Computed values

Within HSE06, a native magnesium interstitial in benitoite-type MgKP3O9 (remark: further charges may be stable) is found to have a transition level above valence band (+2/+1) of 5.32 eV and a transition level below conduction band (+2/+1) of 1.69 eV.

Within HSE06, B on Be's site next to a vacancy of Be in wurtzite BeO in P63mc is found to have a transition level above valence band (-1/-3) of 8.34 eV and a transition level below conduction band (-1/-3) of 1.24 eV.

Al on Zr's site in Ruddlesden-Popper Ba2ZrO4 in I4/mmm was studied in r2SCAN with HSE06 band edges (remark: further charges may be stable), where its transition level above valence band (0/-1) equals 1.10 eV and its transition level below conduction band (0/-1) equals 3.50 eV.

Within DD-RSH-CAM, a native cadmium interstitial in ordered Cd0.75Zn0.25O in Pmn2_1, no. 31 (remark: further charges may be stable) is found to have a transition level above valence band (+2/+1) of 1.86 eV, a transition level below conduction band (+2/+1) of 0.05 eV, a transition level above valence band (+1/0) of 1.90 eV and a transition level below conduction band (+1/0) of 0.01 eV.

Within HSE06, the hydrogen interstitial in rock-salt barium oxide in Fm-3m, no. 225 is found to have a transition level above valence band (+1/-1) of 2.84 eV and a transition level below conduction band (+1/-1) of 0.49 eV.

Within DD-RSH-CAM, a magnesium atom occupying an indium lattice site in ordered In0.5Al0.5Sb in R3m, no. 160 is found to have a transition level above valence band (0/-1) of 0.03 eV and a transition level below conduction band (0/-1) of 1.20 eV.

N on O's site in Bi4O7 in P-1 (site 2i at 0.11 0.91 0.77) was studied in r2SCAN with HSE06 band edges, where its transition level above valence band (+3/+2) equals 0.56 eV and its transition level below conduction band (+3/+2) equals 1.63 eV.

Within DD-RSH-CAM, a lithium atom occupying a cadmium lattice site in InCdSbTe in R3m, no. 160 is found to have a transition level above valence band (0/-1) of 0.03 eV and a transition level below conduction band (0/-1) of 0.95 eV.

Within HSE06, a rubidium-on-indium antisite defect in InRbCs2P2 in Ibam, no. 72 is found to have a transition level above valence band (+2/+1) of 0.00 eV, a transition level below conduction band (+2/+1) of 1.55 eV, a transition level above valence band (+1/-1) of 0.54 eV, a transition level below conduction band (+1/-1) of 1.01 eV, a transition level above valence band (-1/-2) of 0.83 eV and a transition level below conduction band (-1/-2) of 0.73 eV.

Within HSE06, Tm on Au's site in AuOF in R-3 (remark: 4f levels left out) is found to have a transition level above valence band (+1/0) of 0.59 eV and a transition level below conduction band (+1/0) of 2.64 eV.

Within r²SCAN, electrons trapped by the film itself in amorphous Ga40O60 (mean over sites) (remark: the same calculation in HSE06 failed its lab check; a learned potential made the glass) is found to have a transition level above valence band (0/-2) of 3.34 eV.

Within HSE06, N on O's site next to a vacancy of Mg in MgO in Fm-3m (remark: N_O–v_Mg can rearrange into a lower defect) is found to have a transition level above valence band (+1/-1) of 2.01 eV, a transition level below conduction band (+1/-1) of 4.53 eV, a transition level above valence band (-1/-2) of 2.25 eV, a transition level below conduction band (-1/-2) of 4.29 eV, a transition level above valence band (-2/-3) of 4.38 eV and a transition level below conduction band (-2/-3) of 2.16 eV.

Sb vacancy in BaNbSbO6 in P-31c was studied in HSE06, where its transition level above valence band (-3/-5) equals 3.50 eV and its transition level below conduction band (-3/-5) equals 0.71 eV.

A fluorine atom occupying a selenium lattice site in orthorhombic bismuth selenide in Pnma, no. 62 (site 4c at 0.22 0.25 0.3) was studied in r2SCAN+rVV10 with HSE06 band edges (remark: further charges may be stable), where its transition level above valence band (+1/-1) equals 1.47 eV and its transition level below conduction band (+1/-1) equals 0.06 eV.

When GaN (P63mc) is measured, the defect level above the valence band is 169 meV (for Ca, acceptor activation energy). A calcium atom occupying a gallium lattice site in gallium nitride was studied in r²SCAN, where its transition level above valence band (0/-1) equals 0.16 eV.

Within r2SCAN with HSE06 band edges, O vacancy in BiGaO3 in Pcca (site 4c at 0 0.36 0.25) (remark: further charges may be stable; The perfect crystal gains by a distortion that a defect or a carrier set off in another calculation, so it is probably unstable at 0 K, and these numbers are for the undistorted form) is found to have a transition level above valence band (+2/0) of 2.82 eV and a transition level below conduction band (+2/0) of 0.29 eV.

Within DD-RSH-CAM, Al on Zn's site in Ag2ZnSnS4 in I-42m is found to have a transition level above valence band (+1/0) of 1.75 eV and a transition level below conduction band (+1/0) of 0.02 eV.

Within HSE06, O vacancy in ZnMoTeO6 in P21212 (site 4c at 0.15 0.28 0.57) is found to have a transition level above valence band (+2/+1) of 2.92 eV and a transition level below conduction band (+2/+1) of 1.21 eV.

A cadmium atom occupying a copper lattice site in copper(I) dicyanamide in Cmcm, no. 63 was studied in DD-RSH-CAM, where its transition level above valence band (+1/0) equals 3.33 eV, its transition level below conduction band (+1/0) equals 1.45 eV, its transition level above valence band (0/-1) equals 4.19 eV and its transition level below conduction band (0/-1) equals 0.60 eV.

Within DD-RSH-CAM, a silicon atom occupying an aluminum lattice site in Al3YN4 in Cm, no. 8 (site 2a at 0.24 0 0.89) is found to have a transition level above valence band (+1/-1) of 3.95 eV and a transition level below conduction band (+1/-1) of 0.35 eV.

Within HSE06, an aluminum atom occupying a silicon lattice site in beta-lutetium pyrosilicate is found to have a transition level above valence band (0/-1) of 1.21 eV and a transition level below conduction band (0/-1) of 5.32 eV.

A phosphorus atom occupying a silicon lattice site in K2NiF4-type dicalcium silicate in I4/mmm, no. 139 was studied in HSE06, where its transition level above valence band (+1/-1) equals 4.94 eV and its transition level below conduction band (+1/-1) equals 1.19 eV.

Within HSE06, P on S's site in RbKS in Pnma is found to have a transition level above valence band (+2/0) of 0.93 eV, a transition level below conduction band (+2/0) of 2.48 eV, a transition level above valence band (0/-1) of 2.13 eV and a transition level below conduction band (0/-1) of 1.28 eV.

Al on Sn's site next to F on O's site in rutile SnO2 in P42/mnm was studied in HSE06, where its transition level above valence band (+1/0) equals 0.37 eV and its transition level below conduction band (+1/0) equals 2.47 eV.

A fluorine atom occupying an oxygen lattice site in SnTiCa2Si2O10 in P-1, no. 2 (site 2i at 0.27 0.39 0.6) was studied in HSE06 (remark: further charges may be stable), where its transition level above valence band (+1/0) equals 4.14 eV and its transition level below conduction band (+1/0) equals 0.91 eV.

Within DD-RSH-CAM, a sulfur vacancy in Mg3Se2S in Cc, no. 9 (remark: further charges may be stable) is found to have a transition level above valence band (+2/0) of 2.71 eV, a transition level below conduction band (+2/0) of 2.10 eV, a transition level above valence band (0/-1) of 4.60 eV and a transition level below conduction band (0/-1) of 0.21 eV.

Within DD-RSH-CAM, interstitial Se in Zr2SeS3 in C2/m (remark: further charges may be stable) is found to have a transition level above valence band (0/-2) of 1.34 eV and a transition level below conduction band (0/-2) of 0.16 eV.

Within HSE06, Zn on Ga's site next to a vacancy of As in zinc-blende GaAs in F-43m is found to have a transition level above valence band (+2/0) of 0.30 eV and a transition level below conduction band (+2/0) of 1.05 eV.

An aluminum atom occupying a zinc lattice site in zinc thiogallate in P-42m, no. 111 was studied in r2SCAN with HSE06 band edges, where its transition level above valence band (+1/0) equals 3.13 eV and its transition level below conduction band (+1/0) equals 0.04 eV.

A sulfur atom occupying an oxygen lattice site in GeSe2O6 in P2_1/c, no. 14 (site 4e at 0.29 0.71 0.59) was studied in HSE06, where its transition level above valence band (+4/0) equals 1.37 eV and its transition level below conduction band (+4/0) equals 4.45 eV.

Within r2SCAN with HSE06 band edges, a native tantalum interstitial in β-lithium orthotantalate in C2/c, no. 15 is found to have a transition level above valence band (+5/+3) of 3.71 eV, a transition level below conduction band (+5/+3) of 2.50 eV, a transition level above valence band (+3/+2) of 4.25 eV, a transition level below conduction band (+3/+2) of 1.96 eV, a transition level above valence band (+2/+1) of 4.34 eV and a transition level below conduction band (+2/+1) of 1.87 eV.

Within r2SCAN with HSE06 band edges, Cl on Se's site in ScSe2 in C2/m (site 4i at 0.19 0 0.72) is found to have a transition level above valence band (+1/0) of 0.88 eV and a transition level below conduction band (+1/0) of 0.02 eV.